According to r2SCAN, Sr2Mg2P3 in C2/m has a phonon free energy F$_{ph}$(50 K) of 37 meV atom⁻¹, a phonon free energy F$_{ph}$(100 K) of 35 meV atom⁻¹, a phonon free energy F$_{ph}$(200 K) of 19 meV atom⁻¹, a phonon free energy F$_{ph}$(298 K) of -7 meV atom⁻¹, a phonon free energy F$_{ph}$(600 K) of -127 meV atom⁻¹ and a phonon free energy F$_{ph}$(1000 K) of -346 meV atom⁻¹.
At the r2SCAN level, Mn1 Nb3 S6 in P6$_3$22 shows a phonon free energy F$_{ph}$(50 K) of 47 meV atom⁻¹, a phonon free energy F$_{ph}$(100 K) of 45 meV atom⁻¹, a phonon free energy F$_{ph}$(200 K) of 34 meV atom⁻¹, a phonon free energy F$_{ph}$(298 K) of 13 meV atom⁻¹, a phonon free energy F$_{ph}$(600 K) of -90 meV atom⁻¹ and a phonon free energy F$_{ph}$(1000 K) of -285 meV atom⁻¹.
According to r²SCAN+rVV10, Br6 Na3 Y1 in P2$_1$/c has a phonon free energy F$_{ph}$(50 K) of 18 meV atom⁻¹, a phonon free energy F$_{ph}$(100 K) of 11 meV atom⁻¹, a phonon free energy F$_{ph}$(200 K) of -19 meV atom⁻¹, a phonon free energy F$_{ph}$(298 K) of -61 meV atom⁻¹, a phonon free energy F$_{ph}$(600 K) of -232 meV atom⁻¹ and a phonon free energy F$_{ph}$(1000 K) of -519 meV atom⁻¹.
According to r²SCAN+rVV10, Ac1 Cl3 in P6$_3$/m has a phonon free energy F$_{ph}$(50 K) of 27 meV atom⁻¹, a phonon free energy F$_{ph}$(100 K) of 22 meV atom⁻¹, a phonon free energy F$_{ph}$(200 K) of 1 meV atom⁻¹, a phonon free energy F$_{ph}$(298 K) of -32 meV atom⁻¹, a phonon free energy F$_{ph}$(600 K) of -175 meV atom⁻¹ and a phonon free energy F$_{ph}$(1000 K) of -425 meV atom⁻¹.
According to r2SCAN, Cu2 O3 in Ia$\bar{3}$ has a phonon free energy F$_{ph}$(50 K) of 63 meV atom⁻¹, a phonon free energy F$_{ph}$(100 K) of 62 meV atom⁻¹, a phonon free energy F$_{ph}$(200 K) of 54 meV atom⁻¹, a phonon free energy F$_{ph}$(298 K) of 37 meV atom⁻¹, a phonon free energy F$_{ph}$(600 K) of -48 meV atom⁻¹ and a phonon free energy F$_{ph}$(1000 K) of -218 meV atom⁻¹.
According to r²SCAN+U, Ca3 Co1 Ir1 O6 in C2/c has a phonon free energy F$_{ph}$(50 K) of 57 meV atom⁻¹, a phonon free energy F$_{ph}$(100 K) of 55 meV atom⁻¹, a phonon free energy F$_{ph}$(200 K) of 45 meV atom⁻¹, a phonon free energy F$_{ph}$(298 K) of 26 meV atom⁻¹, a phonon free energy F$_{ph}$(600 K) of -69 meV atom⁻¹ and a phonon free energy F$_{ph}$(1000 K) of -252 meV atom⁻¹.
At the r²SCAN+U level, B3 Ca1 Cr1 O7 in Cmme shows a phonon free energy F$_{ph}$(50 K) of 109 meV atom⁻¹, a phonon free energy F$_{ph}$(100 K) of 109 meV atom⁻¹, a phonon free energy F$_{ph}$(200 K) of 105 meV atom⁻¹, a phonon free energy F$_{ph}$(298 K) of 96 meV atom⁻¹, a phonon free energy F$_{ph}$(600 K) of 42 meV atom⁻¹ and a phonon free energy F$_{ph}$(1000 K) of -79 meV atom⁻¹.
According to r2SCAN, Ag3 Rb1 S2 in C2/m has a phonon free energy F$_{ph}$(50 K) of 20 meV atom⁻¹, a phonon free energy F$_{ph}$(100 K) of 11 meV atom⁻¹, a phonon free energy F$_{ph}$(200 K) of -20 meV atom⁻¹, a phonon free energy F$_{ph}$(298 K) of -62 meV atom⁻¹, a phonon free energy F$_{ph}$(600 K) of -235 meV atom⁻¹ and a phonon free energy F$_{ph}$(1000 K) of -524 meV atom⁻¹.
At the r²SCAN+rVV10 level, SnICl in Pnma shows a phonon free energy F$_{ph}$(50 K) of 17 meV atom⁻¹, a phonon free energy F$_{ph}$(100 K) of 8 meV atom⁻¹, a phonon free energy F$_{ph}$(200 K) of -24 meV atom⁻¹, a phonon free energy F$_{ph}$(298 K) of -68 meV atom⁻¹, a phonon free energy F$_{ph}$(600 K) of -247 meV atom⁻¹ and a phonon free energy F$_{ph}$(1000 K) of -544 meV atom⁻¹.
According to r2SCAN, Mg1 O3 Zn2 in Cc has a phonon free energy F$_{ph}$(50 K) of 65 meV atom⁻¹, a phonon free energy F$_{ph}$(100 K) of 63 meV atom⁻¹, a phonon free energy F$_{ph}$(200 K) of 54 meV atom⁻¹, a phonon free energy F$_{ph}$(298 K) of 37 meV atom⁻¹, a phonon free energy F$_{ph}$(600 K) of -49 meV atom⁻¹ and a phonon free energy F$_{ph}$(1000 K) of -220 meV atom⁻¹.
According to r2SCAN, O6 Pa2 Pb1 in P$\bar{3}$m1 has a phonon free energy F$_{ph}$(50 K) of 53 meV atom⁻¹, a phonon free energy F$_{ph}$(100 K) of 50 meV atom⁻¹, a phonon free energy F$_{ph}$(200 K) of 36 meV atom⁻¹, a phonon free energy F$_{ph}$(298 K) of 14 meV atom⁻¹, a phonon free energy F$_{ph}$(600 K) of -92 meV atom⁻¹ and a phonon free energy F$_{ph}$(1000 K) of -290 meV atom⁻¹.
According to r2SCAN, Li1 O6 Sb1 Sr3 in R$\bar{3}$c has a phonon free energy F$_{ph}$(50 K) of 55 meV atom⁻¹, a phonon free energy F$_{ph}$(100 K) of 53 meV atom⁻¹, a phonon free energy F$_{ph}$(200 K) of 41 meV atom⁻¹, a phonon free energy F$_{ph}$(298 K) of 21 meV atom⁻¹, a phonon free energy F$_{ph}$(600 K) of -79 meV atom⁻¹ and a phonon free energy F$_{ph}$(1000 K) of -269 meV atom⁻¹.
At the r2SCAN level, Be8 Na5 O11 Rb1 in P$\bar{1}$ shows a phonon free energy F$_{ph}$(50 K) of 87 meV atom⁻¹, a phonon free energy F$_{ph}$(100 K) of 86 meV atom⁻¹, a phonon free energy F$_{ph}$(200 K) of 78 meV atom⁻¹, a phonon free energy F$_{ph}$(298 K) of 64 meV atom⁻¹, a phonon free energy F$_{ph}$(600 K) of -11 meV atom⁻¹ and a phonon free energy F$_{ph}$(1000 K) of -162 meV atom⁻¹.
According to r2SCAN, MnPtPaO6 in C2/c has a phonon free energy F$_{ph}$(50 K) of 65 meV atom⁻¹, a phonon free energy F$_{ph}$(100 K) of 63 meV atom⁻¹, a phonon free energy F$_{ph}$(200 K) of 54 meV atom⁻¹, a phonon free energy F$_{ph}$(298 K) of 37 meV atom⁻¹, a phonon free energy F$_{ph}$(600 K) of -50 meV atom⁻¹ and a phonon free energy F$_{ph}$(1000 K) of -221 meV atom⁻¹.
At the r2SCAN level, Ag6GeO4(SO4) in I41/amd shows a phonon free energy F$_{ph}$(50 K) of 60 meV atom⁻¹, a phonon free energy F$_{ph}$(100 K) of 55 meV atom⁻¹, a phonon free energy F$_{ph}$(200 K) of 38 meV atom⁻¹, a phonon free energy F$_{ph}$(298 K) of 13 meV atom⁻¹, a phonon free energy F$_{ph}$(600 K) of -101 meV atom⁻¹ and a phonon free energy F$_{ph}$(1000 K) of -308 meV atom⁻¹.
According to r2SCAN, Cu4 S4 Ti1 in I$\bar{4}$2m has a phonon free energy F$_{ph}$(50 K) of 38 meV atom⁻¹, a phonon free energy F$_{ph}$(100 K) of 35 meV atom⁻¹, a phonon free energy F$_{ph}$(200 K) of 18 meV atom⁻¹, a phonon free energy F$_{ph}$(298 K) of -8 meV atom⁻¹, a phonon free energy F$_{ph}$(600 K) of -132 meV atom⁻¹ and a phonon free energy F$_{ph}$(1000 K) of -354 meV atom⁻¹.